Simulation summary

- La-Mg-Cu compound La3Mg4Cu4 (Immm, orthorhombic): DFT (r2SCAN) main component V_zz of the EFG tensor at Mg -0.77 ×10²¹ V/m², quadrupole asymmetry parameter for magnesium 0.99, absolute value of the nuclear quadrupole coupling constant of magnesium 3.71 MHz, highest-frequency Mg NQR line 0.984 MHz